Simulation summary

Q: What does DD-RSH-CAM give for AlSF (P21/m)?
A: The calculated E_g^dir is 6.797 eV.

Task: estimate the DFT (r2SCAN) result for the (110) surface of Li2CdSb (Fm-3m) (thickness t = 7.1 Å).
Answer: surface energy per unit area 0.5 J m-2

Q: What does DFT (r2SCAN) give for Mg2Pd3P (R-3m)?
A: The real permittivity ε′ at 633 nm is -8.5 and the imaginary part of the dielectric function at 633 nm is 18.

Q: What does hybrid DFT (HSE06) give for Ag2PS3 (P2_12_12_1)?
A: The calculated band gap is 2.5 eV.